First-principles data

Task: estimate the r²SCAN+U result for RhMnCa₂O₆ in P2₁/m, no. 11.
Answer: principal component of the electric field gradient at the manganese site 0.53 ×10²¹ V/m², manganese electric field gradient (EFG) asymmetry parameter 0.77, magnitude of e²qQ/h at the Mn site 4.27 MHz, position of the highest-frequency peak in the manganese NQR spectrum 1.17 MHz, principal component of the electric field gradient at the rhodium site 9.63 ×10²¹ V/m² and rhodium electric field gradient (EFG) asymmetry parameter 0.36

Q: What does r2SCAN meta-GGA give for NbV3Ga2C2 in P3m1?
A: The principal component of the electric field gradient at the niobium site is 5.81 ×10²¹ V/m², the niobium electric field gradient (EFG) asymmetry parameter is 0.00, the magnitude of e²qQ/h at the Nb site is 44.9 MHz and the position of the highest-frequency peak in the niobium NQR spectrum is 7.49 MHz.

Q: What does r2SCAN meta-GGA give for Nb₄SiC₂S in P6̄m2, no. 187?
A: The principal component of the electric field gradient at the silicon site is -4.44 ×10²¹ V/m², the silicon electric field gradient (EFG) asymmetry parameter is 0.00, the principal component of the electric field gradient at the carbon site is 0.30 ×10²¹ V/m², the carbon electric field gradient (EFG) asymmetry parameter is 0.00, the principal component of the electric field gradient at the sulfur site is 3.17 ×10²¹ V/m² and the sulfur electric field gradient (EFG) asymmetry parameter is 0.00.

Q: What does r2SCAN meta-GGA give for Hf₄CN₃ in Pm3̄m, no. 221?
A: The principal component of the electric field gradient at the carbon site is 0.00 ×10²¹ V/m², the principal component of the electric field gradient at the nitrogen site is 0.30 ×10²¹ V/m², the nitrogen electric field gradient (EFG) asymmetry parameter is 0.00, the magnitude of e²qQ/h at the N site is 0.149 MHz and the position of the highest-frequency peak in the nitrogen NQR spectrum is 0.112 MHz.

Task: estimate the r2SCAN meta-GGA result for AgGa₃B₄O₁₂ in R32, no. 155.
Answer: principal component of the electric field gradient at the silver site 7.84 ×10²¹ V/m², silver electric field gradient (EFG) asymmetry parameter 0.00, principal component of the electric field gradient at the gallium site -1.25 ×10²¹ V/m², gallium electric field gradient (EFG) asymmetry parameter 0.96, magnitude of e²qQ/h at the Ga site 5.16 MHz and position of the highest-frequency peak in the gallium NQR spectrum 2.95 MHz

Q: What does r2SCAN meta-GGA give for Ca2Mg(PO4)2·2H2O in P-1?
A: The principal component of the electric field gradient at the calcium site is 2.52 ×10²¹ V/m², the calcium electric field gradient (EFG) asymmetry parameter is 0.66, the magnitude of e²qQ/h at the Ca site is 2.49 MHz, the position of the highest-frequency peak in the calcium NQR spectrum is 0.509 MHz, the principal component of the electric field gradient at the magnesium site is -1.67 ×10²¹ V/m² and the magnesium electric field gradient (EFG) asymmetry parameter is 0.38.

Q: What does r2SCAN meta-GGA give for RuNi₃Ti₈ in P4/mmm, no. 123?
A: The principal component of the electric field gradient at the ruthenium site is 1.43 ×10²¹ V/m², the ruthenium electric field gradient (EFG) asymmetry parameter is 0.00, the magnitude of e²qQ/h at the Ru site is 15.9 MHz and the position of the highest-frequency peak in the ruthenium NQR spectrum is 4.78 MHz.

Task: estimate the r2SCAN meta-GGA result for Rh₄FeGe₂ in R3̄m, no. 166.
Answer: principal component of the electric field gradient at the iron site 0.03 ×10²¹ V/m², principal component of the electric field gradient at the germanium site 0.96 ×10²¹ V/m², germanium electric field gradient (EFG) asymmetry parameter 0.00, magnitude of e²qQ/h at the Ge site 4.54 MHz and position of the highest-frequency peak in the germanium NQR spectrum 0.757 MHz